{"formula": "Mg2HgZn2Te5", "sg": "I-4m2", "case": "at 1.5 GPa", "xc": "PBEsol", "remark": "doubtful", "static permittivity": 11.5}
{"formula": "IrSbTe", "sg": "P2_13", "xc": "r2SCAN", "static permittivity": 23.3}
{"formula": "orthorhombic yttrium indate", "case": "-0.8% biaxial strain in the (010) plane", "xc": "PBEsol", "static permittivity": 25.9, "measured": "unstrained YInO3 (hexagonal, P63cm): static permittivity 10 (298 K, impedance analysis)"}
{"formula": "strontium nitride bromide", "sg": "R-3m", "xc": "r2SCAN", "static permittivity": 13.6}
{"formula": "SmMoO4Cl", "sg": "C2/m", "xc": "r2SCAN", "static permittivity": 8.7}
{"formula": "Al3PAsSb", "sg": "C222_1", "xc": "PBEsol", "remark": "doubtful", "static permittivity": 12.2}
{"formula": "RbFe2Te3", "sg": "Cmcm", "xc": "r²SCAN+rVV10 and PBEsol+U", "static permittivity": 14.8}
{"formula": "spinel tritin tetranitride", "xc": "r2SCAN", "static permittivity": 15.4}
{"formula": "thortveitite (scandium pyrosilicate)", "xc": "r2SCAN", "static permittivity": 9.8}
{"formula": "CsLaO2", "sg": "P6_3/mmc", "xc": "r²SCAN+D4", "static permittivity": 19.7}
{"formula": "chalcopyrite NaPN2", "sg": "I-42d", "xc": "r²SCANh", "static permittivity": 9.1}
{"formula": "CaBi2PtO6", "sg": "R3", "xc": "r2SCAN", "static permittivity": 52.1}
{"formula": "In2(CN2)3", "sg": "R-3c", "xc": "r2SCAN", "static permittivity": 8.9}
{"formula": "germanium", "xc": "r²SCAN+rVV10", "static permittivity": 17.0, "measured": "static permittivity 16.3 (diamond, 300 K)"}
{"formula": "Ba2CaMgZn2Se6", "sg": "C2/m", "xc": "r2SCAN", "static permittivity": 13.0}
{"formula": "LaInF6", "sg": "Fm-3m", "case": "+1% biaxial strain in the (001) plane", "xc": "r2SCAN", "static permittivity": 6.0}